Experimental results

- CdSnP2 (chalcopyrite, I-42d, Z = 4, 298 K): cell volume V (measured) 400.9 Å³
- Rh2As (α, anti-CaF2 type (C1), Fm-3m, 12 atoms per cell): cell volume V (measured) 183.1 Å³